Calculated properties

[r²SCAN] tetragonal ZrNbRu2 (P4/mmm): imaginary part of the dielectric constant due to interband transitions at 3 eV = 28, imaginary part of the dielectric constant due to interband transitions at 5 eV = 16
[r²SCAN] Nb5W4Mn (P4/mmm): imaginary part of the dielectric constant due to interband transitions at 0.5 eV = 103, imaginary part of the dielectric constant due to interband transitions at 0.75 eV = 55, imaginary part of the dielectric constant due to interband transitions at 1 eV = 40, imaginary part of the dielectric constant due to interband transitions at 1.25 eV = 38, imaginary part of the dielectric constant due to interband transitions at 1.5 eV = 29, imaginary part of the dielectric constant due to interband transitions at 2 eV = 21
[r²SCAN] Y4TeSe2S (P2/m): imaginary part of the dielectric constant due to interband transitions at 0.5 eV = 79, imaginary part of the dielectric constant due to interband transitions at 0.75 eV = 26, imaginary part of the dielectric constant due to interband transitions at 1 eV = 11, imaginary part of the dielectric constant due to interband transitions at 1.25 eV = 10, imaginary part of the dielectric constant due to interband transitions at 1.5 eV = 18, imaginary part of the dielectric constant due to interband transitions at 2 eV = 7.7
[r²SCAN] Pt5Al (Cmmm): imaginary part of the dielectric constant due to interband transitions at 3 eV = 14, imaginary part of the dielectric constant due to interband transitions at 5 eV = 5.1
[r²SCAN] tetragonal Sc2CoAu (P4/mmm): imaginary part of the dielectric constant due to interband transitions at 0.5 eV = 41, imaginary part of the dielectric constant due to interband transitions at 0.75 eV = 19, imaginary part of the dielectric constant due to interband transitions at 1 eV = 12, imaginary part of the dielectric constant due to interband transitions at 1.25 eV = 12, imaginary part of the dielectric constant due to interband transitions at 1.5 eV = 11, imaginary part of the dielectric constant due to interband transitions at 2 eV = 11
[r²SCAN] monoclinic BaIr2In8 (C2/m): imaginary part of the dielectric constant due to interband transitions at 0.5 eV = 60, imaginary part of the dielectric constant due to interband transitions at 0.75 eV = 34, imaginary part of the dielectric constant due to interband transitions at 1 eV = 28, imaginary part of the dielectric constant due to interband transitions at 1.25 eV = 30, imaginary part of the dielectric constant due to interband transitions at 1.5 eV = 30, imaginary part of the dielectric constant due to interband transitions at 2 eV = 24
[r²SCAN] orthorhombic Cu4Au3Al (Immm): imaginary part of the dielectric constant due to interband transitions at 3 eV = 9.4, imaginary part of the dielectric constant due to interband transitions at 5 eV = 5.2
[r²SCAN+rVV10] trigonal K3Ag2PdCl9 (P-3m1): imaginary part of the dielectric constant due to interband transitions at 3 eV = 0.87, imaginary part of the dielectric constant due to interband transitions at 5 eV = 0.48
[r²SCAN] monoclinic Sc2HfZr6 (C2/m): imaginary part of the dielectric constant due to interband transitions at 0.5 eV = 86, imaginary part of the dielectric constant due to interband transitions at 0.75 eV = 59, imaginary part of the dielectric constant due to interband transitions at 1 eV = 44, imaginary part of the dielectric constant due to interband transitions at 1.25 eV = 33, imaginary part of the dielectric constant due to interband transitions at 1.5 eV = 25, imaginary part of the dielectric constant due to interband transitions at 2 eV = 24
[r²SCAN] tetragonal Rh2ZnSn2 (P4/mbm): imaginary part of the dielectric constant due to interband transitions at 3 eV = 11, imaginary part of the dielectric constant due to interband transitions at 5 eV = 17
[r²SCAN] monoclinic YMg11Ag (C2/m): imaginary part of the dielectric constant due to interband transitions at 0.5 eV = 116, imaginary part of the dielectric constant due to interband transitions at 0.75 eV = 68, imaginary part of the dielectric constant due to interband transitions at 1 eV = 45, imaginary part of the dielectric constant due to interband transitions at 1.25 eV = 38, imaginary part of the dielectric constant due to interband transitions at 1.5 eV = 34, imaginary part of the dielectric constant due to interband transitions at 2 eV = 23
[r²SCAN] tetragonal YAu2ZnAl (I-4m2): imaginary part of the dielectric constant due to interband transitions at 3 eV = 10, imaginary part of the dielectric constant due to interband transitions at 5 eV = 7.2
[r²SCAN] orthorhombic Ag2Au2Al (Cmc21): imaginary part of the dielectric constant due to interband transitions at 3 eV = 6.2, imaginary part of the dielectric constant due to interband transitions at 5 eV = 4.3
[r²SCAN] hexagonal Mg5Pd3 (P-62m): imaginary part of the dielectric constant due to interband transitions at 0.5 eV = 50, imaginary part of the dielectric constant due to interband transitions at 0.75 eV = 27, imaginary part of the dielectric constant due to interband transitions at 1 eV = 27, imaginary part of the dielectric constant due to interband transitions at 1.25 eV = 24, imaginary part of the dielectric constant due to interband transitions at 1.5 eV = 13, imaginary part of the dielectric constant due to interband transitions at 2 eV = 9.8
[r²SCAN] tetragonal Sc2MgSn2 (P4/mbm): imaginary part of the dielectric constant due to interband transitions at 3 eV = 14, imaginary part of the dielectric constant due to interband transitions at 5 eV = 9.3
[r²SCAN] rhombohedral Ca3TiTa3N8 (R-3m): imaginary part of the dielectric constant due to interband transitions at 3 eV = 9.3, imaginary part of the dielectric constant due to interband transitions at 5 eV = 4.7